First-principles data

Within HSE06 hybrid DFT, Mg2Y2Rh4SnSi3 (C2/m) is found to have a density of states within about 0.4 eV of the Fermi level of 0.354 states/eV per atom.

Within r2SCAN+rVV10, SrGdCuTe2Se (Cmcm) is found to have a volume of 28 Å³ per atom.

Within r2SCAN meta-GGA, BaSrMg2F8 (I-4) (T = 300 K) is found to have a frequency below which heat is carried in 100 nm grains (50%) of 49 cm-1 and a frequency below which heat is carried in 100 nm grains (90%) of 188 cm-1.

Within r2SCAN with HSE06's shift, non-crystalline Si0.59Al0.41O0.735N0.706 (remark: a learned potential made the glass) is found to have a calculated Tauc gap of 4.998 eV and a refractive index at 633 nm of 1.803.